Hf$_{2}$CoIn [C2/m] | DFT-r2SCAN | interband ε2 (0.5 eV) 70 | interband ε2 (0.75 eV) 43 | interband ε2 (1 eV) 33 | interband ε2 (1.25 eV) 25 | interband ε2 (1.5 eV) 21 | interband ε2 (2 eV) 18
Pt$_{4}$Cu$_{7}$Au [P$\bar{3}$m1] | DFT-r2SCAN | interband ε2 (0.5 eV) 104 | interband ε2 (0.75 eV) 55 | interband ε2 (1 eV) 33 | interband ε2 (1.25 eV) 26 | interband ε2 (1.5 eV) 21 | interband ε2 (2 eV) 14
Hf$_{3}$AuCN [P$\bar{3}$m1] | DFT-r2SCAN | interband ε2 (3 eV) 8.7 | interband ε2 (5 eV) 7.5
V$_{5}$MnRu$_{4}$ [P4/mmm] | DFT-r2SCAN | interband ε2 (3 eV) 31 | interband ε2 (5 eV) 12
Dy2Ti3Si4 [P41212] | DFT-r2SCAN | interband ε2 (3 eV) 13 | interband ε2 (5 eV) 11
Ca$_{3}$Ni$_{2}$Ge$_{3}$ [Cmcm] | DFT-r2SCAN | interband ε2 (3 eV) 8.7 | interband ε2 (5 eV) 5.7
DyAuPb [F-43m] | DFT-r2SCAN | interband ε2 (0.5 eV) 8.6 | interband ε2 (0.75 eV) 11 | interband ε2 (1 eV) 12 | interband ε2 (1.25 eV) 15 | interband ε2 (1.5 eV) 26 | interband ε2 (2 eV) 32
Ta$_{2}$CSb$_{2}$ [R$\bar{3}$m] | r2SCAN+rVV10 | interband ε2 (0.5 eV) 27 | interband ε2 (0.75 eV) 44 | interband ε2 (1 eV) 32 | interband ε2 (1.25 eV) 24 | interband ε2 (1.5 eV) 15 | interband ε2 (2 eV) 20
MgPd$_{3}$B [Cm] | DFT-r2SCAN | interband ε2 (0.5 eV) 68 | interband ε2 (0.75 eV) 48 | interband ε2 (1 eV) 33 | interband ε2 (1.25 eV) 31 | interband ε2 (1.5 eV) 22 | interband ε2 (2 eV) 13
Ta$_{4}$BP [P4/mcc] | DFT-r2SCAN | interband ε2 (3 eV) 17 | interband ε2 (5 eV) 12
CaPt2ZnAl [I-4m2] | DFT-r2SCAN | interband ε2 (0.5 eV) 58 | interband ε2 (0.75 eV) 33 | interband ε2 (1 eV) 27 | interband ε2 (1.25 eV) 28 | interband ε2 (1.5 eV) 17 | interband ε2 (2 eV) 15
Y$_{6}$Pd$_{13}$Ga$_{4}$ [Im$\bar{3}$m] | DFT-r2SCAN | interband ε2 (0.5 eV) 69 | interband ε2 (0.75 eV) 62 | interband ε2 (1 eV) 58 | interband ε2 (1.25 eV) 24 | interband ε2 (1.5 eV) 19 | interband ε2 (2 eV) 14
Sc$_{3}$Ir$_{7}$B$_{2}$ [Cmmm] | DFT-r2SCAN | interband ε2 (0.5 eV) 32 | interband ε2 (0.75 eV) 26 | interband ε2 (1 eV) 29 | interband ε2 (1.25 eV) 26 | interband ε2 (1.5 eV) 28 | interband ε2 (2 eV) 22
Y2Mg3Cu [R-3m] | DFT-r2SCAN | interband ε2 (0.5 eV) 117 | interband ε2 (0.75 eV) 68 | interband ε2 (1 eV) 45 | interband ε2 (1.25 eV) 26 | interband ε2 (1.5 eV) 15 | interband ε2 (2 eV) 8.8
IrCu$_{5}$Al$_{6}$ [Immm] | DFT-r2SCAN | interband ε2 (3 eV) 14 | interband ε2 (5 eV) 7.0
Zr$_{2}$CTe [R3m] | DFT-r2SCAN | interband ε2 (0.5 eV) 17 | interband ε2 (0.75 eV) 35 | interband ε2 (1 eV) 27 | interband ε2 (1.25 eV) 25 | interband ε2 (1.5 eV) 19 | interband ε2 (2 eV) 14
Li$_{7}$Sn$_{2}$ [Cmmm] | DFT-r2SCAN | interband ε2 (3 eV) 12 | interband ε2 (5 eV) 4.8
AgZn$_{6}$Ga [R$\bar{3}$] | DFT-r2SCAN | interband ε2 (0.5 eV) 100 | interband ε2 (0.75 eV) 79 | interband ε2 (1 eV) 71 | interband ε2 (1.25 eV) 64 | interband ε2 (1.5 eV) 57 | interband ε2 (2 eV) 37
AgMo$_{6}$Se$_{6}$ [C2/m] | r2SCAN+rVV10 | interband ε2 (0.5 eV) 1.8 | interband ε2 (0.75 eV) 2.1 | interband ε2 (1 eV) 1.8 | interband ε2 (1.25 eV) 1.8 | interband ε2 (1.5 eV) 4.7 | interband ε2 (2 eV) 8.6
Ti$_{4}$SnC$_{2}$Bi [P$\bar{6}$m2] | DFT-r2SCAN | interband ε2 (0.5 eV) 63 | interband ε2 (0.75 eV) 40 | interband ε2 (1 eV) 26 | interband ε2 (1.25 eV) 20 | interband ε2 (1.5 eV) 22 | interband ε2 (2 eV) 17
Pd$_{8}$CuGe$_{2}$ [Immm] | DFT-r2SCAN | interband ε2 (3 eV) 11 | interband ε2 (5 eV) 5.5
Pd$_{5}$Au$_{4}$Al$_{4}$ [I4/m] | DFT-r2SCAN | interband ε2 (3 eV) 10 | interband ε2 (5 eV) 6.0
Ba3Mg8Zn3 [Immm] | DFT-r2SCAN | interband ε2 (0.5 eV) 78 | interband ε2 (0.75 eV) 58 | interband ε2 (1 eV) 46 | interband ε2 (1.25 eV) 28 | interband ε2 (1.5 eV) 21 | interband ε2 (2 eV) 14
Mg2ZrIn5 [I4/mmm] | DFT-r2SCAN | interband ε2 (3 eV) 13 | interband ε2 (5 eV) 3.4